Simulation summary

[r²SCAN] monoclinic Y2Ni2Zn (C2/c): stiffness matrix element C11 = 123 GPa, stiffness matrix element C12 = 68.2 GPa, stiffness matrix element C13 = 71.8 GPa, stiffness matrix element C22 = 129 GPa, stiffness matrix element C23 = 72.5 GPa, stiffness matrix element C33 = 133 GPa
[r²SCAN+rVV10] monoclinic Ge2SeS3 (Cm): stiffness matrix element C11 = 21.9 GPa, stiffness matrix element C12 = 2.7 GPa, stiffness matrix element C13 = 2.8 GPa, stiffness matrix element C22 = 128 GPa, stiffness matrix element C23 = 2.0 GPa, stiffness matrix element C33 = 20.3 GPa
[r²SCAN] Mg6PdZn (I4/mmm): stiffness matrix element C11 = 107 GPa, stiffness matrix element C12 = 15.1 GPa, stiffness matrix element C13 = 45.8 GPa, stiffness matrix element C33 = 50.1 GPa, stiffness matrix element C44 = 51.7 GPa, stiffness matrix element C66 = 18.9 GPa
[r²SCAN+U and HSE06] monoclinic LaMgFeSnO6 (Pc): stiffness matrix element C11 = 290 GPa, stiffness matrix element C12 = 129 GPa, stiffness matrix element C13 = 116 GPa, stiffness matrix element C22 = 302 GPa, stiffness matrix element C23 = 114 GPa, stiffness matrix element C33 = 256 GPa
[r²SCAN] monoclinic AuZnGa2 (P2_1/m): stiffness matrix element C44 = 23.1 GPa, stiffness matrix element C55 = 7.9 GPa, stiffness matrix element C66 = 51.4 GPa, stiffness matrix element C15 = -1.1 GPa, stiffness matrix element C25 = -0.3 GPa, stiffness matrix element C35 = 13.1 GPa
[r²SCAN] cubic LaMgPd4 (F-43m): stiffness matrix element C11 = 158 GPa, stiffness matrix element C12 = 98.5 GPa, stiffness matrix element C44 = 38.7 GPa
[r²SCAN] V3CrAl (C2/m): stiffness matrix element C46 = 2.3 GPa
[r²SCAN] MgRu2Sb2 (I4/mmm) (remark: elastically unstable): stiffness matrix element C11 = 128 GPa, stiffness matrix element C12 = 124 GPa, stiffness matrix element C13 = 78.8 GPa, stiffness matrix element C33 = 174 GPa, stiffness matrix element C44 = -6.8 GPa, stiffness matrix element C66 = 52.9 GPa